DFT results

Crystal & Symmetry & Method & Remark & Result \\
\hline
Ca4ZnSe5 & R-3m, no. 166 & PET-MAD-S 1.6 (machine-learned potential) & - & unit-cell volume (hexagonal axes, Z = 3) 738.3 Å³; volume per atom 24.61 Å³ \\
SrAl2Si2C4 & P4/m, no. 83 & r2SCANh & - & unit cell volume (Z = 2) 215.6 Å³; volume per atom 11.98 Å³ \\
BaGa2Ge2 & I4/mmm, no. 139 & r2SCAN+rVV10 & - & cell volume 231.9 Å³; number of formula units Z 2 \\
TaNbMoWAs8 & Cm, no. 8 & DFT (LDA) & - & unit cell volume 410.8 Å³; number of atoms in the cell 24 \\
Se (selenium) & P3_121, no. 152 & DFT-r2SCAN & doubtful: it relaxed to a cell whose proportions differ from the given one's by over 8% & unit cell volume 86.49 Å³; number of atoms in the cell 3 \\
Ba2Ge2Te5 & Pna2_1, no. 33 & r2SCAN+rVV10 & - & volume of the conventional unit cell 1236 Å³; number of formula units Z 4 \\
Hf2Al & Cmcm, no. 63 & DFT-PBEsol & - & conventional cell volume (12 atoms) 233.5 Å³ \\
HgCd3Se2Te2 & R3m, no. 160 & DFT-r2SCAN & - & volume of the conventional unit cell (hexagonal axes) 770.9 Å³; number of formula units Z 3; volume per atom 32.12 Å³ \\
YNi2B2C & I4/mmm & DFT-PBE & - & unit cell volume 130.5 Å³; number of atoms in the cell 12; volume per atom 10.88 Å³ \\
LaN2 & C2/c, no. 15 & r2SCAN+rVV10 & - & conventional cell volume (Z = 4) 173.5 Å³ \\
BaYCuTe2Se & Cmc21 & PET-OMat-S (machine-learned potential) & - & volume of the unit cell 727.7 Å³; number of atoms in the cell 24 \\
TaNbSe & P4/nmm & r2SCAN+rVV10 & - & volume of the unit cell (6 atoms) 112.9 Å³; volume per atom 18.82 Å³ \\
Ag2RhO2(AsO4) & P-1, no. 2 & DFT-r2SCAN & - & volume of the conventional unit cell 260.4 Å³; number of atoms in the cell 20 \\
Ca6Ge2ON & Fm-3m, no. 225 & DFT-r2SCAN & - & unit cell volume (Z = 4) 854.4 Å³; volume per atom 21.36 Å³ \\
rutile-type tungsten dioxide & - & DFT-PBE & - & volume of the conventional unit cell (6 atoms) 66.61 Å³; volume per atom 11.10 Å³ \\
SrMg3Ag2 & P6/mmm & DFT-r2SCAN & - & unit cell volume (6 atoms) 145.3 Å³ \\
CoTi2 & Fm-3m & DFT-PBE & - & volume of the conventional unit cell 194.8 Å³; number of formula units Z 4 \\
ZnS (zinc sulfide) & P3m1, no. 156 & DFT-PBEsol & - & unit-cell volume (Z = 8) 307.2 Å³ \\
Li2ZnSn & F-43m & MS0 & - & volume of the conventional unit cell (Z = 4) 263.0 Å³ \\
C2Si3O10 & C2 & DFT-PBE & - & unit-cell volume 464.2 Å³; number of formula units Z 2; volume per atom 15.47 Å³ \\
MgSb4O8 & P-1, no. 2 & DFT-PBEsol & - & cell volume V (Z = 1) 185.3 Å³ \\
CdY2Ag & P4/mmm, no. 123 & DFT-r2SCAN & - & volume of the unit cell 99.80 Å³; number of formula units Z 1 \\
SnSiO4 & I4_1md, no. 109 & rigid-ion Morse (force field) & - & unit-cell volume 245.0 Å³; number of atoms in the cell 24 \\
RuSi (ruthenium monosilicide) & P2_1/c, no. 14 & r2SCAN+SOC & - & unit-cell volume (8 atoms) 103.5 Å³ \\